Computed values

According to r2SCAN+D3(BJ), PSe2Sn2 (R-3m, #166) (+1.6% axial strain in the [11-20] direction) has a N(E) within ~0.2 eV of EF of 0.219 states/eV per atom, an elastic strain energy of 1.935 meV/atom and a uniaxial stress (tension positive) of 1.519 GPa. At the PBEsol+SOC level, SiTi3 (Pm-3n, #223) (using the V3Si cell parameters) shows a N(E) within ~0.2 eV of EF of 1.102 states/eV per atom. According to PBEsol, Co2IrRu3W2 (Pmm2, #25) has a N(E) within ~0.2 eV of EF of 0.734 states/eV per atom. According to PBEsol, HfInTi2 (Pmmm, #47) has a N(E) within ~0.2 eV of EF of 1.318 states/eV per atom, an average electron speed at the Fermi level of 2.222 10⁵ m/s, a Voigt–Reuss–Hill shear modulus of 45.10 GPa, an E_Hill of 118.8 GPa, a Drude plasma energy ħω_p averaged over directions of 3.858 eV and a ⟨ρλ⟩ (orientational average) of 10.39 10⁻¹⁶ Ω m². According to rMS-RPBEl, Mo2RhTi2 (I4/mmm, #139) has a N(E) within ~0.2 eV of EF of 0.438 states/eV per atom. At the PBEsol level, MgZr2Al (P4/mmm) shows a N(E) within ~0.2 eV of EF of 0.823 states/eV per atom, an average electron speed at the Fermi level of 3.259 10⁵ m/s, a Voigt–Reuss–Hill shear modulus of 44.91 GPa, an E_Hill of 115.5 GPa, a C11 of 140.3 GPa and a C12 of 62.16 GPa. According to r²SCAN, ordered Hf1.5Zr0.5C (Pm, #6) (+2% axial strain in the [010] direction) (remark: doubtful: the average over energy may be far from the value at the Fermi level itself, and can even change the other way) has a N(E) within ~0.2 eV of EF of 0.553 states/eV per atom. At the PBEsol level, the (101) surface of Ba3Ni2O6 (I4/mmm) (3.8 Å film) shows a N(E) within ~0.2 eV of EF of 0.443 states/eV per atom, a spin polarization ratio near the Fermi energy of 21.76 % and a maximum local spin moment of 0.744 μB. At the SG4 level, ordered Zr0.25Ti0.75Si (Cm, #8) (-2% axial strain in the [100] direction) shows a N(E) within ~0.2 eV of EF of 0.395 states/eV per atom, an elastic strain energy of 3.409 meV/atom and a uniaxial stress (tension positive) of -3.295 GPa. According to vdW-DF3-opt1, F2MgSr (R-3m, #166) has a N(E) within ~0.2 eV of EF of 0.281 states/eV per atom and an average electron speed at the Fermi level of 5.721 10⁵ m/s. According to LDA, ordered Hf0.5Zr0.5As0.5P0.5 (P-6m2, #187) has a N(E) within ~0.2 eV of EF of 0.264 states/eV per atom. According to AM05, Bi3FeLa2Rh4 (P-4m2, #115) (remark: not the ground state) has a N(E) within ~0.2 eV of EF of 0.693 states/eV per atom, a spin polarization ratio near the Fermi energy of -16.57 % and a maximum local spin moment of 2.856 μB.